compound  symmetry  theory  result
AsZnZr2  P2_1/m  DFT (r2SCAN)  Vzz at the Zn nucleus -4.77 ×10²¹ V/m²; ηQ(Zn) 0.57; size of the Zn NMR quadrupolar coupling CQ 14.1 MHz; highest pure quadrupole resonance frequency of zinc 4.00 MHz; Vzz at the As nucleus 4.17 ×10²¹ V/m²; ηQ(As) 0.85
AuCo2Se12Ta4  C2/m  r2SCAN+rVV10  Vzz at the Co nucleus -5.51 ×10²¹ V/m²; ηQ(Co) 0.44; size of the Co NMR quadrupolar coupling CQ 55.9 MHz; highest pure quadrupole resonance frequency of cobalt 11.7 MHz
CeO16Zr7  P1  DFT (r2SCAN)  Vzz at the Ce nucleus 11.6 ×10²¹ V/m²; ηQ(Ce) 0.47
AuOTiZr2  P4/mmm  DFT (r2SCAN)  Vzz at the Zr nucleus -1.89 ×10²¹ V/m²; ηQ(Zr) 0.51; size of the Zr NMR quadrupolar coupling CQ 8.02 MHz; highest pure quadrupole resonance frequency of zirconium 2.30 MHz; Vzz at the Ti nucleus -2.33 ×10²¹ V/m²; ηQ(Ti) 0.58
BaPd2SnS4  I-42m  DFT (r2SCAN)  Vzz at the Ba nucleus -4.54 ×10²¹ V/m²; ηQ(Ba) 0.00; size of the Ba NMR quadrupolar coupling CQ 25.9 MHz; highest pure quadrupole resonance frequency of barium 13.0 MHz; Vzz at the Sn nucleus -3.73 ×10²¹ V/m²; ηQ(Sn) 0.00
CaHfO3  I4/mcm  DFT (r2SCAN)  Vzz at the Ca nucleus -4.56 ×10²¹ V/m²; ηQ(Ca) 0.00; size of the Ca NMR quadrupolar coupling CQ 4.50 MHz; highest pure quadrupole resonance frequency of calcium 0.964 MHz; Vzz at the Hf nucleus -4.71 ×10²¹ V/m²; ηQ(Hf) 0.00
BaIn2Sn  P2_1/m  DFT (r2SCAN)  Vzz at the Ba nucleus 1.99 ×10²¹ V/m²; ηQ(Ba) 0.70; size of the Ba NMR quadrupolar coupling CQ 11.3 MHz; highest pure quadrupole resonance frequency of barium 6.11 MHz; Vzz at the Sn nucleus 4.62 ×10²¹ V/m²; ηQ(Sn) 0.10
TaNbVRh  P4mm  DFT (r2SCAN)  Vzz at the Rh nucleus -8.51 ×10²¹ V/m²; ηQ(Rh) 0.00
CuGe2P4Si  I-42m  DFT (r2SCAN)  Vzz at the Cu nucleus 0.94 ×10²¹ V/m²; ηQ(Cu) 0.00; size of the Cu NMR quadrupolar coupling CQ 4.98 MHz; highest pure quadrupole resonance frequency of copper 2.49 MHz; Vzz at the Ge nucleus -0.80 ×10²¹ V/m²; ηQ(Ge) 0.00
FeGaMn2O6  P1  r2SCAN+U  Vzz at the Fe nucleus 3.49 ×10²¹ V/m²; ηQ(Fe) 0.79; Vzz at the Ga nucleus 3.98 ×10²¹ V/m²; ηQ(Ga) 0.57; size of the Ga NMR quadrupolar coupling CQ 16.4 MHz; highest pure quadrupole resonance frequency of gallium 8.66 MHz
LaNiIr  Imma  DFT (r2SCAN)  Vzz at the Ni nucleus -2.64 ×10²¹ V/m²; ηQ(Ni) 0.56
Mo4Si5Ti2  Ibam  DFT (r2SCAN)  Vzz at the Ti nucleus -1.61 ×10²¹ V/m²; ηQ(Ti) 0.76; size of the Ti NMR quadrupolar coupling CQ 9.62 MHz; highest pure quadrupole resonance frequency of titanium 1.93 MHz
Y2ZnAl3  P63/mmc  DFT (r2SCAN)  Vzz at the Y nucleus 1.03 ×10²¹ V/m²; ηQ(Y) 0.00; Vzz at the Zn nucleus 2.52 ×10²¹ V/m²; ηQ(Zn) 0.00; size of the Zn NMR quadrupolar coupling CQ 7.43 MHz; highest pure quadrupole resonance frequency of zinc 2.23 MHz
Br2CsFGe  Cm  r2SCAN+rVV10  Vzz at the Cs nucleus -1.16 ×10²¹ V/m²; ηQ(Cs) 0.39; size of the Cs NMR quadrupolar coupling CQ 0.096 MHz; highest pure quadrupole resonance frequency of cesium 0.020 MHz; Vzz at the Ge nucleus -13.4 ×10²¹ V/m²; ηQ(Ge) 0.00
AlCs2LiP2  Ibam  r2SCAN+rVV10  Vzz at the Cs nucleus -2.11 ×10²¹ V/m²; ηQ(Cs) 0.32; size of the Cs NMR quadrupolar coupling CQ 0.175 MHz; highest pure quadrupole resonance frequency of cesium 0.037 MHz; Vzz at the Li nucleus 0.143 ×10²¹ V/m²; ηQ(Li) 0.02
Co2FeGd2  Immm  DFT (r2SCAN)  Vzz at the Gd nucleus -13.8 ×10²¹ V/m²; ηQ(Gd) 0.51; size of the Gd NMR quadrupolar coupling CQ 423 MHz; highest pure quadrupole resonance frequency of gadolinium 220 MHz; Vzz at the Fe nucleus 5.96 ×10²¹ V/m²; ηQ(Fe) 0.81
AgDyGe  P-62m  DFT (r2SCAN)  Vzz at the Ag nucleus -1.61 ×10²¹ V/m²; ηQ(Ag) 0.17
ThPoSe  Pnma  r2SCAN+rVV10  Vzz at the Th nucleus -9.02 ×10²¹ V/m²; ηQ(Th) 0.29; size of the Th NMR quadrupolar coupling CQ 678 MHz; highest pure quadrupole resonance frequency of thorium 200 MHz; Vzz at the Po nucleus -17.1 ×10²¹ V/m²; ηQ(Po) 0.19
CuPb2Se5U  Cmc2_1  r2SCAN+rVV10  Vzz at the Cu nucleus 3.39 ×10²¹ V/m²; ηQ(Cu) 0.97; size of the Cu NMR quadrupolar coupling CQ 18.0 MHz; highest pure quadrupole resonance frequency of copper 10.3 MHz
MnScSi  P-62m  DFT (r2SCAN)  Vzz at the Sc nucleus -0.80 ×10²¹ V/m²; ηQ(Sc) 0.45; size of the Sc NMR quadrupolar coupling CQ 4.23 MHz; highest pure quadrupole resonance frequency of scandium 0.888 MHz; Vzz at the Mn nucleus 2.35 ×10²¹ V/m²; ηQ(Mn) 0.78
Ba2AuSn  P4/mmm  DFT (r2SCAN)  Vzz at the Ba nucleus -2.85 ×10²¹ V/m²; ηQ(Ba) 0.00; size of the Ba NMR quadrupolar coupling CQ 16.3 MHz; highest pure quadrupole resonance frequency of barium 8.14 MHz; Vzz at the Sn nucleus -24.4 ×10²¹ V/m²; ηQ(Sn) 0.00
AgBaC2O6  C2/c  DFT (r2SCAN)  Vzz at the Ag nucleus -6.23 ×10²¹ V/m²; ηQ(Ag) 0.02; Vzz at the Ba nucleus -8.86 ×10²¹ V/m²; ηQ(Ba) 0.96; size of the Ba NMR quadrupolar coupling CQ 50.6 MHz; highest pure quadrupole resonance frequency of barium 28.9 MHz
AgCuLa2O2Te2  P-4m2  DFT (r2SCAN)  Vzz at the Ag nucleus -1.44 ×10²¹ V/m²; ηQ(Ag) 0.00; Vzz at the La nucleus 11.6 ×10²¹ V/m²; ηQ(La) 0.00; size of the La NMR quadrupolar coupling CQ 57.8 MHz; highest pure quadrupole resonance frequency of lanthanum 12.4 MHz
CoNi2AuN  P4/mmm  DFT (r2SCAN)  Vzz at the Co nucleus -5.82 ×10²¹ V/m²; ηQ(Co) 0.00; size of the Co NMR quadrupolar coupling CQ 59.1 MHz; highest pure quadrupole resonance frequency of cobalt 12.7 MHz; Vzz at the Ni nucleus 5.14 ×10²¹ V/m²; ηQ(Ni) 0.56